Simulation summary

| formula | symmetry | system | functional | remark | result |
|---|---|---|---|---|---|
| LiTiTe₂ | No. 164 | - | DFT (r2SCAN) | - | Vzz at the Li nucleus -0.03 ×10²¹ V/m²; Vzz at the Ti nucleus -1.49 ×10²¹ V/m²; EFG asymmetry (Ti) 0.00; absolute value of eQV_zz/h at the titanium nucleus 8.88 MHz; position of the highest-frequency peak in the titanium NQR spectrum 1.90 MHz; Vzz at the Te nucleus -4.00 ×10²¹ V/m² |
| rhombohedral NaYS₂ (0001) with a tetragonal TeO₂ (110) overlayer | - | - | r2SCAN+rVV10 | - | work of separation (WoS) 1.14 J/m^2; shortest interatomic distance across the interface 2.23 angstrom; potential step due to the interface dipole 1.38 eV |
| tetragonal YSi₂ (103) with an orthorhombic NiSi (001) overlayer | - | - | r2SCAN+rVV10 | - | work of separation (WoS) 2.23 J/m^2; shortest interatomic distance across the interface 2.25 angstrom; work function difference (NiSi minus YSi₂) 0.41 eV |
| CaAg₃ | No. 166 | - | DFT (r2SCAN) | - | spectral width of the hyperbolic regime 0.00 eV; mean interband ε″ (800–2500 nm) 38 |
| FeNi₂Cu | No. 123 | - | DFT (r2SCAN) | - | minimum optical phonon frequency ω_min at the Γ point (imaginary modes negative) 145.7 cm-1 |
| Mg3Cu2 | R-3 | - | DFT (r2SCAN) | - | lightness in the CIE L*a*b* color space 95; a* value -1; CIE b* 3; chroma (C*ab) 3 |
| Ti₂Si | No. 189 | - | DFT (r2SCAN) | - | phonon free energy Fph(50 K) 49 meV per atom; phonon free energy Fph(100 K) 48 meV per atom; phonon free energy Fph(200 K) 38 meV per atom; phonon free energy Fph(298 K) 20 meV per atom; phonon free energy Fph(600 K) -77 meV per atom; phonon free energy Fph(1000 K) -264 meV per atom |
| Ge2TeSe | Pm | Ge vacancy, site 1a at 0 0 0, in the growth that favours it most | r2SCAN+rVV10 with HSE06 band edges | Its formation energy is below zero at every Fermi level, so either the crystal takes up this defect in bulk, or a competing phase that would limit it isn't listed | ΔEf(q = 0) with the Fermi energy at the VBM -0.84 eV; ΔEf(q = -1) with the Fermi energy at the VBM -0.84 eV; ΔEf(q = -2) with the Fermi energy at the VBM -0.83 eV |
| MoIr₃ | No. 194 | - | DFT (r2SCAN) | - | SC transition temperature (mu star = 0.10) 0.87 K; SC transition temperature (mu star = 0.16) 0.11 K |
| Cu(BF₄)F | No. 85 | - | hybrid DFT (HSE06) | - | calculated Eg 4.8 eV |
| SiO₂ (100) (P4₁2₁2) grown on cubic SrO (100), lattice match 2 | - | - | r2SCAN+rVV10 with HSE06 band edges | - | ΔEv (SiO₂ relative to SrO) -1.55 eV; ΔEc (SiO₂ relative to SrO) 1.23 eV |
| Sr2Pt3AgAs4 | P-4m2 | - | DFT (r2SCAN) | - | Vzz at the Sr nucleus -0.79 ×10²¹ V/m²; EFG asymmetry (Sr) 0.29; absolute value of eQV_zz/h at the strontium nucleus 5.82 MHz; position of the highest-frequency peak in the strontium NQR spectrum 0.963 MHz; Vzz at the Ag nucleus 0.20 ×10²¹ V/m²; EFG asymmetry (Ag) 0.00 |
| CaHf(AsO₄)₂ | No. 119 | - | r2SCAN shifted to the HSE06 gap | - | refractive index for 589 nm light polarised normal to the c axis 1.82; c-axis refractive index at 589 nm 1.94 |
| Sr₄Bi₃(3 1 0) surface | No. 220 | half a layer of Sr termination above Bi | r2SCAN+rVV10 | - | workfunction 3.4 eV |
| CaY₄Se₅ | No. 87 | - | DFT (r2SCAN) | - | imaginary part of the interband dielectric function at 3 eV 0.99; imaginary part of the interband dielectric function at 5 eV 6.7 |
| Ir₂VSi | No. 123 | - | DFT (r2SCAN) | - | Vzz at the V nucleus 3.58 ×10²¹ V/m²; EFG asymmetry (V) 0.24; absolute value of eQV_zz/h at the vanadium nucleus 4.50 MHz; position of the highest-frequency peak in the vanadium NQR spectrum 0.959 MHz |